With r²SCAN, we obtain for KCsI2O6 (Pm) a volume of the conventional unit cell of 190.7 Å³, a number of formula units Z of 1 and a volume per atom of 19.07 Å³.
With r²SCAN, we obtain for Ge2SiO6 (P42/mnm) a volume of the conventional unit cell (Z = 2) of 158.0 Å³.
With HSE06, we obtain for MgCdTeS (Pm) a volume of the conventional unit cell of 237.7 Å³ and a number of formula units Z of 2.
With r2SCAN+rVV10, we obtain for In5Mg3Ir4 (P-43m) a volume of the conventional unit cell (12 atoms) of 246.0 Å³.